Ag3PuI2Cl6 (C2/m, monoclinic) / r2SCAN+rVV10 / energy above hull 54 meV/atom / cohesive energy 3.12 eV/atom / states at Fermi level 0.51 per eV per atom / unenhanced Sommerfeld coefficient 14.4 mJ/(mol K²) / density 5.20 g/cm³ / formation energy with spin-orbit coupling -1.126 eV/atom
Nb2FePt9 (P4/mmm, tetragonal) / r²SCAN / energy above hull 34 meV/atom / cohesive energy 6.27 eV/atom / states at Fermi level 0.27 per eV per atom / unenhanced Sommerfeld coefficient 7.8 mJ/(mol K²) / density 17.97 g/cm³ / formation energy with spin-orbit coupling -0.528 eV/atom
Ta6Mo5Au (Immm, orthorhombic) / r²SCAN / energy above hull 16 meV/atom / cohesive energy 6.79 eV/atom / states at Fermi level 0.49 per eV per atom / unenhanced Sommerfeld coefficient 13.9 mJ/(mol K²) / density 14.53 g/cm³ / formation energy with spin-orbit coupling -0.194 eV/atom
V2RhIr (P4/mmm) / r²SCAN / energy above hull 51 meV/atom / cohesive energy 5.96 eV/atom / states at Fermi level 1.02 per eV per atom / unenhanced Sommerfeld coefficient 9.64 mJ/(mol K²) / density 12.18 g/cm³ / formation energy with spin-orbit coupling -0.479 eV/atom